Computed values

We ran r²SCAN on RaMoF6 [R-3m] (-2% biaxial strain in the (11-20) plane) and found that its strain perpendicular to the (11-20) plane is 1.401 %.